Calculated properties

crystal  symmetry  method  magnetization M [μ_B/atom]
CaF8K2Np  I-4m2  r²SCAN  0.25